DFT results

## Ba(O₂)₃ in C2/c, no. 15
GW (G₀W₀@r²SCAN) results
quasiparticle weight at the valence band maximum: 0.59
quasiparticle weight at the conduction band minimum: 0.57

## Sr₂Cu₃O₅ in Immm, no. 71
GW (G₀W₀@r²SCAN) results
quasiparticle weight at the valence band maximum: 0.64
quasiparticle weight at the conduction band minimum: 0.63